First-principles data

Crystal	Symmetry	Theory	Remark	Total magnetic moment [μB per formula unit]
Ti2Co7	C2/m, No. 12	r2SCAN+rVV10	doubtful; another spin order may be lower	9.54
Ta4NbFe	C2/m, No. 12	r2SCAN+rVV10	another spin order may be lower	0.54
B19 TiAu	-	DFT-r2SCAN	other calculations of this phase find no net moment	1.14
ZrCr4Co	P4/mmm, No. 123	DFT-PBEsol	doubtful; another spin order may be lower	1.51
Na5InO4	Pmmn, No. 59	DFT-r2SCAN	-	0.00
CaPbSe2	P4/mmm, No. 123	r2SCAN+rVV10	-	0.00
CoCl2	P-3m1, No. 164	r2SCAN+rVV10	-	1.5
LiMgVO4	Cmcm	DFT (LDA)	-	0.00
NaYbP2S6	P-1, No. 2	vdW-DF-cx	-	0.94
Bi2Ge4Se7	Cm	r2SCAN+D4	-	0.00
CoNi2BeSi2	P-3m1, No. 164	DFT-r2SCAN	-	0.00
SrCd2As2	P-3m1, No. 164	DFT-r2SCAN	-	0.00
EuGdPd2P2	P63/mmc	DFT-r2SCAN	the magnetic order is undecided	0.00
SmPd2Si	Pnma, No. 62	DFT-r2SCAN	4f moments left out	0.00
PdAl2	Im-3m, No. 229	DFT-r2SCAN	-	0.00
MnIrP	P4/nmm, No. 129	DFT-r2SCAN	-	0.00
VNbO4	I-4m2	DFT-PBEsol	another spin order may be lower	1.85
SmNi2As2	I4/mmm	r2SCAN+rVV10	4f moments left out	0.00
Nb3MoCo8	P-4m2, No. 115	DFT (LDA)	-	0.00
ScSbNi2O6	R3, No. 146	DFT-r2SCAN	-	0.00
Pu2Pt2In	P4/mbm	TM	not the ground state	10.25
Hf3GeN2	P63/mmc, No. 194	DFT-r2SCAN	-	0.00
BiAlSe2F4	P3	r2SCAN+rVV10	-	0.00
Mn2Au3Ni3	P-4m2, No. 115	DFT-PBEsol	another spin order may be lower	9.36